Calculated properties

Compound  Space group  Case  Theory  Remark  Result
spodiosite-type Ca2(AsO4)Cl  -  -  DFT (r2SCAN)  -  size of the Cl NMR quadrupolar coupling CQ 9.15 MHz; Cl NQR frequency ν_NQR (highest line) 4.62 MHz
MgV4Ru5  P4/mmm  -  DFT (r2SCAN)  the magnetic order is undecided  total magnetic moment per atom 0.15 μB/atom
BaAu2ZnAl  I-4m2  -  DFT (r2SCAN)  -  ⟨V_Bader⟩(Ba) 26.1 Å^3; ⟨V_Bader⟩(Au) 31.3 Å^3; ⟨V_Bader⟩(Zn) 15.7 Å^3; ⟨V_Bader⟩(Al) 10.9 Å^3
Zr3Ni2Pd2Sb4  Pm  -  DFT (r2SCAN)  -  ⟨V_Bader⟩(Zr) 15.1 Å^3; ⟨V_Bader⟩(Ni) 14.2 Å^3; ⟨V_Bader⟩(Pd) 20.6 Å^3; ⟨V_Bader⟩(Sb) 26.3 Å^3
RhPtGa  Pnma  -  DFT (r2SCAN)  -  mean Bader charge on rhodium atoms -0.18 e; mean Bader charge on platinum atoms -0.66 e; mean Bader charge on gallium atoms 0.83 e
Cu8Al2Ge  C2/m  -  DFT (r2SCAN)  -  optical absorption per unit volume of a small spherical particle in water between 400 and 700 nm 20 μm²/μm³; optical absorption per unit volume of a small spherical particle in water between 700 and 1350 nm 2.9 μm²/μm³
Y5PtTe4  I4/mmm  -  r²SCAN+rVV10  metallic, and in good metals electrons carry most of the heat  ratio of bulk to shear moduli (K/G) 1.94; vl 4.14 km/s; sound velocity vT (shear mode) 2.29 km/s; mean acoustic wave velocity 2.55 km/s; θ_Debye 250 K; minimum lattice thermal conductivity 0.53 W/mK
ScGeO  P4/nmm  -  DFT (r2SCAN)  -  G 26 GPa; modulus of elasticity in tension 71 GPa
cubic ScAs(100) on a cubic ScSe(100) substrate  -  -  r²SCAN+rVV10  -  work of interfacial separation 1.71 J/m²; closest atomic contact across the interface 2.68 angstrom; work function difference (ScAs minus ScSe) 1.33 eV
TaRu3  Pm-3m  -  DFT (PBEsol)  -  electron-phonon coupling strength λ 0.704; mean free path of electrons at room temperature 5.242 nm
La8P3Se4S  R-3m  -  r²SCAN+rVV10  -  bulk modulus K 77 GPa
V2Ru2Ga  Cmcm  (110) surface, 11.9 Å film  r²SCAN+SOC  -  N(E) within ~0.2 eV of EF 0.643 states/eV per atom
RbFePuSe3  P21/m  -  r²SCAN+rVV10  -  ΔEf -1.32 eV atom⁻¹
Co2Mn3Ti(PO4)6  P1  -  r²SCAN+U  -  elastic constant C45 -0.2 GPa; elastic constant C46 17.4 GPa; elastic constant C56 0.5 GPa
Ni4Co4RhS8  F-43m  double counting: fixed, bands: r2scan, kelvin: 600  r²SCAN+DMFT at 600 K with a fixed double counting  -  share of the density of states projected onto magnetic ions at the poorer gap edge in dynamical mean-field theory (0 if there is no gap or a wide band sets it) 0.00 %
Mg2Cu3Ga  P63/mmc  -  SevenNet-l3i5 (machine-learned potential)  -  average volume per atom 15.0 Å³ per atom
RbAlF4  P4/mbm  -  DFT (r2SCAN)  -  high-frequency relative permittivity 2.02; vibrational part of the static dielectric constant 4.28; RI 1.42; double refraction 0.012; below-gap reflectance 0.030; clamped-ion polarisability 4.99 Å³ per formula unit
Li4MnTiO6  C2  -  r²SCAN+U  -  ⟨V_Bader⟩(Li) 2.9 Å^3; ⟨V_Bader⟩(Mn) 6.5 Å^3; ⟨V_Bader⟩(Ti) 6.6 Å^3; ⟨V_Bader⟩(O) 13.0 Å^3
Mg5Sn4Bi  P4/mmm  -  DFT (r2SCAN)  -  real dielectric function ε1(633 nm) -5.9; imaginary part of the dielectric function at 633 nm 12
ZnGa2GeN4  I-42m  -  r²SCAN+rVV10  -  total magnetic moment per atom 0.00 μB/atom
AgMg2InSe4  I-42m  indium vacancy (V_In), in the growth that favours it most  r²SCAN+rVV10 with HSE06 band edges  further charges may be stable  defect formation energy E^f for a mid-gap Fermi level 2.82 eV
InSb  -  antimony-site tellurium (Te_Sb), in the growth that favours it most  r²SCAN+rVV10 with HSE06 band edges  further charges may be stable  defect formation energy E^f for a mid-gap Fermi level 0.02 eV
TiFeIn5  P4/mmm  -  DFT (r2SCAN)  -  G 31.4 GPa; modulus of elasticity in tension 81.9 GPa; Poisson ratio (ν) 0.31; mass density 7.74 g/cm^3; K 69.6 GPa; universal anisotropy index (5G_V/GR + KV/KR − 6) 0.20
LaSc3GaN5  R3m  -  DFT (r2SCAN)  without LO-TO splitting  highest optical phonon frequency at Γ 629 cm⁻¹
Ba3Cr2O7  P-1  -  r²SCAN+U  -  E above hull 89 meV per atom; mass density 6.30 g/cm^3
MnCu3Zn6  P21/m  -  DFT (r2SCAN)  -  Fermi-level density of states 0.27 per eV per atom
InAl4As2Sb3  Cm  +1% uniaxial strain along [010]  LMBJ  -  calculated E_gap 1.37 eV
Ni2Pd3  I4/mmm  double counting: fixed, bands: r2scan, kelvin: 600  r²SCAN+DMFT at 600 K with a fixed double counting, paramagnetic  -  DMFT-calculated electronic gap of the paramagnet 0.0 eV; largest unscreened (instantaneous) local moment along one axis within DMFT 1.06 μB
YInSeS  R3m  at 300 K  r²SCAN+rVV10  -  median group speed of heat-carrying modes in the direction of best heat conduction 1.5 km/s; median τ of heat-carrying phonons along the κ_max direction 2.1 ps
TaPt8  I4/mmm  (001) surface, 7.8 Å film  r²SCAN+SOC  -  vacuum work function 5.29 eV
LaIrZn  P-6m2  -  DFT (PBEsol)  without LO-TO splitting  highest optical phonon frequency at Γ 221 cm⁻¹
LaPdZn2Si  Imm2  -  DFT (LDA)  -  average volume per atom 17.9 Å³ per atom